First-principles data

| crystal | space group | functional | remark | result |
|---|---|---|---|---|
| Mg4CdTe5 | I-4 | an optimally tuned hybrid (PBE-based, with a spin-orbit correction) | - | calculated Eg^dir − Eg (optimally tuned hybrid) 0.00 eV |
| Nd2PdPtO5 | Pm | an optimally tuned hybrid (PBE-based) | 4f levels left out | calculated Eg^dir − Eg (optimally tuned hybrid) 0.17 eV; short-range HFX fraction αSR (tuned) 18.6 %; Wannier spread Ω of the orbital used for tuning 1.31 Å² |